Calculated properties

HSE06 gives monoclinic K4Si2AsP3 (space group Cm) (remark: doubtful: it includes the strain energy of another functional's geometry) an energy of mixing ΔE_mix (reference states: K2SiP2 and K2SiAs2, both in space group Ibam) of 1.410 meV/atom.